Simulation summary

DFT-r2SCAN gives copper nickel tin sulfide (Cu$_{2}$NiSnS$_{4}$) [P1] a NN Ni–S separation of 2.25 Å, a NN Cu–S separation of 2.28 Å and a NN Sn–S separation of 2.43 Å. DFT-r2SCAN gives La$_{4}$Cu$_{3}$MoO$_{12}$ [P2$_{1}$/m] a NN Cu–O separation of 1.82 Å, a NN Mo–O separation of 1.82 Å and a NN La–O separation of 2.40 Å. DFT-r2SCAN gives BiNiSe [P2$_{1}$3] a NN Ni–Se separation of 2.49 Å and a NN Bi–Ni separation of 2.66 Å. r²SCAN+rVV10 predicts that C$_{10}$H$_{8}$N$_{6}$ [P2$_{1}$/c] has a NN C–H separation of 1.08 Å and a NN C–N separation of 1.15 Å. DFT-r2SCAN gives CaPd$_{2}$Al$_{5}$ [Immm] a NN Pd–Al separation of 2.41 Å and a NN Ca–Pd separation of 3.21 Å. r²SCAN+U gives Sr2CuWO6 [I4/mmm] a NN W–O separation of 1.91 Å, a NN Cu–O separation of 1.96 Å and a NN Sr–O separation of 2.74 Å. DFT-r2SCAN gives Na$_{2}$TiSiS$_{5}$ [Cmc2$_{1}$] a NN Si–S separation of 2.04 Å, a NN Ti–S separation of 2.18 Å and a NN Na–S separation of 2.83 Å. DFT-r2SCAN gives ordered In$_{0.5}$Al$_{0.5}$N [Pmc2$_{1}$] a NN Al–N separation of 1.88 Å and a NN In–N separation of 2.13 Å. DFT-r2SCAN predicts that LaCuZnAl2 [Imm2] has a NN Cu–Al separation of 2.44 Å, a NN Cu–Zn separation of 2.52 Å and a NN La–Al separation of 3.24 Å. DFT-r2SCAN gives thulium (Tm) [Fm-3m] a closest Tm–Tm contact distance of 3.49 Å. DFT-r2SCAN predicts that Ag$_{3}$(PF$_{6}$)Br$_{2}$ [C2/m] has a NN P–F separation of 1.61 Å and a NN Ag–Br separation of 2.58 Å. DFT-r2SCAN gives YZr$_{2}$In [Cmcm] a closest Zr–Zr contact distance of 3.08 Å, a NN Zr–In separation of 3.12 Å and a NN Y–In separation of 3.19 Å. r²SCAN+U gives Li4FeCr3O8 [C2/m] a NN Cr–O separation of 2.00 Å, a NN Fe–O separation of 2.03 Å and a NN Li–O separation of 2.10 Å. DFT-r2SCAN gives HfZn$_{5}$ [P-62m] a closest Zn–Zn contact distance of 2.52 Å and a NN Hf–Zn separation of 2.93 Å. r²SCAN+rVV10 gives Cs$_{3}$IF$_{2}$ [Immm] a NN Cs–F separation of 2.82 Å and a NN Cs–I separation of 3.89 Å. DFT-r2SCAN gives Sr$_{3}$Mg$_{2}$Au$_{3}$In [Amm2] a NN Mg–Au separation of 2.83 Å, a NN Au–In separation of 2.95 Å and a NN Sr–Au separation of 3.21 Å.